| Crystal | Space group | Theory | Net moment per formula unit [μB] |
|---|---|---|---|
| NaLiSiO3 | Cc | hybrid DFT (HSE06) | 0.00 |
| CuSn2As3 | Cc | r²SCAN+rVV10 | 0.00 |
| Cs2RbTiBr6 | Pmmn | r²SCAN+U+rVV10 | 1.0 |
| Cu3GaSe4 | I-42m | DFT (r2SCAN) | 0.00 |
| MnRu3 | P63/mmc | DFT (r2SCAN) | 1.2 |
| TiCuAs | P4/nmm | DFT (r2SCAN) | 0.00 |
| LiEuGdS3 | C2/m | DFT (r2SCAN) | 0.00 |
| ScHfSi | Pnma | DFT (PBE) | 0.00 |